Calculated properties

Formula  Symmetry  Functional  Result
Ba2PdGa4Ge3  P-4m2  DFT (r2SCAN)  states at the Fermi level per eV per atom of its element (Ba 5d) 0.38; states at the Fermi level per eV per atom of its element (Pd 4d) 0.18; states at the Fermi level per eV per atom of its element (Ga 4s) 0.094; states at the Fermi level per eV per atom of its element (Ga 4p) 0.26; states at the Fermi level per eV per atom of its element (Ge 4s) 0.058; states at the Fermi level per eV per atom of its element (Ge 4p) 0.16
MgIn4Sn3  Immm  DFT (r2SCAN)  states at the Fermi level per eV per atom of its element (In 5s) 0.12; states at the Fermi level per eV per atom of its element (In 5p) 0.27; states at the Fermi level per eV per atom of its element (Sn 5s) 0.064; states at the Fermi level per eV per atom of its element (Sn 5p) 0.44
La2MnScSe5  Cmc21  DFT (r2SCAN)  states at the Fermi level per eV per atom of its element (La 5d) 0.50; states at the Fermi level per eV per atom of its element (La 4f) 0.23; states at the Fermi level per eV per atom of its element (Mn 3d) 0.77; states at the Fermi level per eV per atom of its element (Sc 3d) 1.54; states at the Fermi level per eV per atom of its element (Se 4p) 0.048
tetragonal PdPt5Bi  P4/mmm  DFT (r2SCAN)  states at the Fermi level per eV per atom of its element (Pd 4d) 0.90; states at the Fermi level per eV per atom of its element (Pt 5d) 0.87; states at the Fermi level per eV per atom of its element (Bi 6s) 0.12; states at the Fermi level per eV per atom of its element (Bi 6p) 0.23
tetragonal CaNi2SiP  I4mm  DFT (r2SCAN)  states at the Fermi level per eV per atom of its element (Ca 3d) 0.35; states at the Fermi level per eV per atom of its element (Ni 3d) 0.75; states at the Fermi level per eV per atom of its element (Si 3p) 0.37; states at the Fermi level per eV per atom of its element (P 3p) 0.36
monoclinic Co3GeSe5  P2/m  DFT (r2SCAN)  states at the Fermi level per eV per atom of its element (Co 3d) 0.40; states at the Fermi level per eV per atom of its element (Ge 4s) 0.031; states at the Fermi level per eV per atom of its element (Ge 4p) 0.10; states at the Fermi level per eV per atom of its element (Se 4p) 0.16
tetragonal Mn15Co4Ga  P4/mmm  DFT (r2SCAN)  states at the Fermi level per eV per atom of its element (Mn 3d) 0.67; states at the Fermi level per eV per atom of its element (Co 3d) 0.34; states at the Fermi level per eV per atom of its element (Ga 4s) 0.091; states at the Fermi level per eV per atom of its element (Ga 4p) 0.33
Pr11Ni4In9  Cmmm  DFT (r2SCAN)  states at the Fermi level per eV per atom of its element (Pr 5d) 0.77; states at the Fermi level per eV per atom of its element (Ni 3d) 0.31; states at the Fermi level per eV per atom of its element (In 5s) 0.035; states at the Fermi level per eV per atom of its element (In 5p) 0.35
orthorhombic Y6NiCu2  Immm  DFT (r2SCAN)  states at the Fermi level per eV per atom of its element (Y 4d) 0.92; states at the Fermi level per eV per atom of its element (Ni 3d) 0.41; states at the Fermi level per eV per atom of its element (Cu 3d) 0.089
orthorhombic Nb2Co3Ir3  Pmmm  DFT (r2SCAN)  states at the Fermi level per eV per atom of its element (Nb 4d) 0.33; states at the Fermi level per eV per atom of its element (Co 3d) 0.70; states at the Fermi level per eV per atom of its element (Ir 5d) 0.45
Ba2RhSbO6  Fm-3m  DFT (r2SCAN)  states at the Fermi level per eV per atom of its element (Ba 5d) 0.014; states at the Fermi level per eV per atom of its element (Rh 4d) 0.99; states at the Fermi level per eV per atom of its element (Sb 5s) 0.022; states at the Fermi level per eV per atom of its element (Sb 5p) 0.002; states at the Fermi level per eV per atom of its element (O 2p) 0.13
cubic ScHfCoRu  F-43m  DFT (r2SCAN)  states at the Fermi level per eV per atom of its element (Sc 3d) 0.17; states at the Fermi level per eV per atom of its element (Hf 5d) 0.25; states at the Fermi level per eV per atom of its element (Co 3d) 0.18; states at the Fermi level per eV per atom of its element (Ru 4d) 0.22